[r2SCAN+rVV10] Np(IO3)4 (P42/n): Np magnetic moment = 2.66 μ_B